Computed values

With DFT (r2SCAN), we obtain for rhombohedral CuCr4VS8 in No. 160 a volume of the unit cell (hexagonal axes) of 740.5 Å³ and a number of formula units Z of 3.
Calculations on cubic IrSbP in No. 198 with r2SCAN+rVV10 yield a volume of the unit cell (Z = 4) of 220.4 Å³ and a volume per atom of 18.37 Å³.
With hybrid DFT (HSE06), we obtain for monoclinic Mg2Zn2SnGeO8 in No. 12 a volume of the unit cell of 304.8 Å³, a number of formula units Z of 2 and a volume per atom of 10.88 Å³.
With r2SCAN+rVV10, we obtain for Ag2Al2SeS3 in C2 a volume of the unit cell of 347.2 Å³ and a number of formula units Z of 2.
With GFN1-xTB (tight binding), we obtain for h-BN a volume of the unit cell (Z = 2) of 37.31 Å³.
With DFT-PBEsol, we obtain for Hf3MoN2 in C2 a volume of the unit cell of 173.2 Å³ and a number of atoms in the cell of 12.
Calculations on orthorhombic Sr4AuZn3 in No. 25 with vdW-DF-C09 yield a volume of the unit cell (8 atoms) of 231.7 Å³.
Calculations on PtO2 in P63mc with HSE06+D3 yield a volume of the unit cell of 68.70 Å³ and a number of atoms in the cell of 6.
Calculations on monoclinic Ir2Cu in No. 10 with DFT-PBEsol yield a volume of the unit cell (6 atoms) of 80.38 Å³.
With DFT-PBEsol, we obtain for cubic Pt6AuSb in No. 225 a volume of the unit cell (Z = 4) of 508.4 Å³.
Calculations on CaZrZnGa in F-43m with DFT-PBEsol yield a volume of the unit cell of 320.3 Å³ and a number of atoms in the cell of 16.
With DFT (r2SCAN), we obtain for MnPd8 in I4/mmm a volume of the unit cell of 268.7 Å³ and a number of atoms in the cell of 18.
Calculations on rhombohedral KPt4 in No. 166 with DFT (r2SCAN) yield a volume of the unit cell (hexagonal axes) of 1690 Å³ and a number of atoms in the cell of 90.
Calculations on rock-salt YN in Fm-3m with DFT (LDA) yield a volume of the unit cell (8 atoms) of 111.7 Å³.
Calculations on Sc2Pt6B in Fm-3m with DFT-PBEsol yield a volume of the unit cell of 538.2 Å³ and a number of atoms in the cell of 36.
Calculations on cubic Ta2NbRe in No. 225 with DFT (r2SCAN) yield a volume of the unit cell of 270.1 Å³ and a number of formula units Z of 4.